Computed values

Formula  Space group  Method  Result
TaNbN2  No. 187  PBE  unit cell volume 43.76 Å³; number of formula units Z 1
Cu2FeSnS4  No. 121  r2SCAN  cell volume V (16 atoms) 315.4 Å³